DFT results

crystal; symmetry; method; remark; result
MgMoSn4; I4/mcm; r2SCAN meta-GGA; -; "field gradient Vzz (Mg) -2.81 ×10²¹ V/m²; field gradient's asymmetry (Mg) 0.00; quadrupole coupling size (Mg) 13.5 MHz; highest NQR line (Mg) 4.06 MHz; field gradient Vzz (Mo) 5.17 ×10²¹ V/m²; field gradient's asymmetry (Mo) 0.00"
junction between BaHf0.25Sn0.75O3 and La0.5Bi0.5YO3, coherently strained to (001)-oriented BaHf0.25Sn0.75O3; -; a dielectric-dependent hybrid with spin–orbit coupling; -; "hole barrier from the first layer into the second -1.623 eV; theoretical first layer's gap 4.521 eV; theoretical second layer's gap 4.038 eV"
Li3MnSiO4(CO3); P21/m; r²SCAN+U; -; "electrons per atom (filled shells, O 2p) 5.0; band centre from the valence band top (filled shells, O 2p) -3.49 eV"
KAc2PaSe6; No. 146; r²SCAN+rVV10; -; "energy above hull 96 meV/atom; cohesive energy 5.07 eV/atom; density 5.80 g/cm³; formation energy with spin-orbit coupling -1.912 eV/atom"
Co3AlO6; No. 146; r2SCAN meta-GGA; -; formation energy -1.80 eV/atom
NbAs (niobium arsenide); No. 63; r2SCAN meta-GGA; -; states at the Fermi level 0.41 per eV per atom
crystalline Zr3Lu/amorphous ZrO2, with 4.5 O/nm² at the interface; -; r²SCAN with HSE06 band edges; "a learned potential made the glass; doubtful"; hole barrier 4.298 eV
GaAl2BAs4; No. 160; PET-OMat-S (machine-learned potential); -; lowest optical phonon at the zone centre (negative if imaginary) 55.03 cm⁻¹